Computed values

compound	space group	functional	lattice vibrational free energy at 50 K [meV/atom]	lattice vibrational free energy at 100 K [meV/atom]	lattice vibrational free energy at 200 K [meV/atom]	lattice vibrational free energy at 298 K [meV/atom]	lattice vibrational free energy at 600 K [meV/atom]	lattice vibrational free energy at 1000 K [meV/atom]
hexagonal CdO	#194	DFT-r2SCAN	45	42	26	2	-114	-324